Simulation summary

compound  space group  case  method  transition level above valence band (0/-1) [eV]  transition level below conduction band (0/-1) [eV]
rhombohedral YOF  R-3m, No. 166  nitrogen atom occupying an oxygen lattice site  DD-RSH-CAM  3.93  4.61